Computed values

PET-OMAD-S (machine-learned potential) run on ZrSiC2 (space group P63mc) finished: lowest optical phonon at the zone centre (negative if imaginary) = 59.89 cm⁻¹
r2SCAN run on CaAl2Ga2 (space group P-3m1), in the unit cell of CaAl2Si2 finished: density of states within about 0.2 eV of the Fermi level = 0.532 states/eV per atom, Drude plasma energy (mean over directions) = 5.258 eV, Drude plasma energy (along c) = 4.716 eV, resistivity times mean free path, ρλ (mean over directions) = 12.47 10⁻¹⁶ Ω m², resistivity times mean free path, ρλ (in the basal plane) = 11.50 10⁻¹⁶ Ω m², resistivity times mean free path, ρλ (along c) = 14.99 10⁻¹⁶ Ω m²
LDA run on TiVMoC2 (space group R3m) finished: density of states within about 0.2 eV of the Fermi level = 0.416 states/eV per atom
PBEsol run on Ni2SbTe (space group P-6m2) finished: phonon-limited resistivity at 300 K = 13.8 μΩ cm